First-principles data

Bi2Te3 (space group P-3c1, trigonal) | optB88-vdW | theoretical density 7.11 g/cc; vs expt.: Bi2Te3 (tellurobismuthite, Bi2Te2S type, R-3m): density = 7.862 g/cm³ (298 K, X-ray diffraction)
amorphous germanium-tellurium-selenium-sulfur (16 at.% Ge, 42 at.% Te, 29 at.% Se and 13 at.% S) | r2SCAN with HSE06's shift (remark: a learned potential made the glass) | refractive index (1550 nm) 3.422
Ca3Ga2Ge4O14(20-1) slab (space group C2, monoclinic), O-terminated, with Ge beneath, from the bulk band edges | DFT-HSE06 | CBM depth below vacuum 3.21 eV
Sr2CaAl2P4 (space group C2/m, monoclinic), at T = 300 K | DFT-r2SCAN | median velocity of phonons carrying heat along the worst-conducting direction 2.3 km/s | κ-weighted median phonon lifetime for transport along the least conductive direction 11 ps
Ba2Au6GaSi2 (space group R-3m) | DFT-r2SCAN | resistivity–mean free path product along the worst axis 33.5 ×10⁻¹⁶ Ω m²
CoNiVSi3 (space group I2_12_12_1, orthorhombic) | DFT-HSE06 | bulk modulus 198 GPa
FeCrTeO6(110) slab (space group P4_2nm, tetragonal) | r2SCAN+U | surface energy per unit area 1.21 J/m²
Ba4Al3TiO4(PO4)4F4 (space group P-1) | DFT-r2SCAN | magnetic moment on the titanium atom -0.07 μ_B
Li3AgPu2Se6 (space group C2/m, monoclinic) | DFT-r2SCAN | total magnetic moment per atom 0.00 Bohr magnetons per atom
Fe2ZnAl (space group I-4m2, tetragonal) | DFT (LDA) (remark: doubtful: it includes the strain energy of another functional's geometry) | E_f -0.08 eV/atom
MnCo4In (space group F-43m, cubic), neutral vacant In site, supercell of 24 atoms | DFT-r2SCAN | mean radial shift ⟨Δr⟩ of the defect's first neighbours (negative if inward) -0.047 Å | largest atomic shift in the host crystal 0.112 Å
Co4Ni3Pd (space group C2/m) | DFT-r2SCAN | total magnetic moment per atom 1.26 Bohr magnetons per atom
Ba2ZnF6 (space group P2_1/c, monoclinic) | r2SCAN shifted to the HSE06 gap | absorption threshold for vertical transitions at α = 1 μm⁻¹ 8.91 eV | theoretical absorption onset relative to the band gap 1.12 eV | absorption threshold for vertical transitions at α = 10 μm⁻¹ 9.42 eV | direct optical absorption coefficient α at λ = 589 nm 0.00 per μm | η_max of an ideal 0.5 μm thick solar cell (direct transitions only) 0.0 %
Sc2RuZn2 (space group I4/mmm, tetragonal) | DFT-r2SCAN (remark: without LO-TO splitting) | highest Γ-point phonon frequency 312 cm⁻¹
Ca2LaSbO6 (space group Pc, monoclinic) | DFT-r2SCAN | maximum polar-mode LO frequency ωLO 698 cm⁻¹
FeNi9Pd2 (space group P4/mmm) | PET-OMat-S (machine-learned potential) | modulus of rigidity (Hill average) 84.35 GPa | isotropic Young's modulus in the Voigt–Reuss–Hill (VRH) scheme 220.1 GPa | C11 256.0 GPa | C12 154.8 GPa | C13 152.7 GPa | C33 261.1 GPa
TiTaMnRu (space group F-43m, cubic) | DFT-r2SCAN | ε2^inter(0.5 eV) 24 | ε2^inter(0.75 eV) 10 | ε2^inter(1 eV) 13 | ε2^inter(1.25 eV) 17 | ε2^inter(1.5 eV) 25 | ε2^inter(2 eV) 39
Mg2ZnGa9 (space group P4/mmm) | DFT-r2SCAN (remark: elastically unstable) | C11 80.8 GPa | C12 50.3 GPa | C13 51.2 GPa | C33 81.9 GPa | C44 -6.4 GPa | C66 13.4 GPa
Cs2PtF2Br2 (space group Pmm2) | DFT-r2SCAN | E_f -1.88 eV/atom
SrCuScSe3 (space group P2_1/m, monoclinic), La dopant on a Sr site, at the chemical potential limit most favorable to the defect | r2SCAN with HSE06 band edges | formation energy (charge +1, Fermi level at VBM) -0.32 eV | formation energy (charge 0, Fermi level at VBM) 0.95 eV
Rb2PuBr6 (space group Fm-3m) | r2SCAN+U | electric field gradient Vzz at Rb 0.32 ×10²¹ V/m² | EFG asymmetry parameter η at the Rb site 0.00 | magnitude of e²qQ/h at the Rb site 1.03 MHz | highest nuclear quadrupole resonance frequency of rubidium 0.515 MHz | electric field gradient Vzz at Br 8.76 ×10²¹ V/m² | EFG asymmetry parameter η at the Br site 0.10
Mg3Sn(CO3)4 (space group R32, rhombohedral) | DFT-r2SCAN | K/G 2.36 | longitudinal wave velocity 6.95 km/s | S-wave velocity VS 3.62 km/s | vm 4.05 km/s | Debye characteristic temperature 552 K | minimum lattice thermal conductivity 1.7 W/mK
Ti2CrSi2 (space group P4/mbm, tetragonal) | DFT-r2SCAN | saturation magnetic polarisation Js 0.086 T | P(EF) 14 %
ordered Mg0.6Zn0.4S0.6Se0.4 (space group R3m, rhombohedral), at 1 GPa | DFT-r2SCAN | lowest optical-branch frequency at the BZ center (negative for an imaginary mode) 34.48 cm⁻¹ | one-third of the trace of the high-frequency dielectric tensor 4.688 | isotropically averaged refractive index n(λ → ∞) 2.165 | birefringence Δn (ne − no) -0.065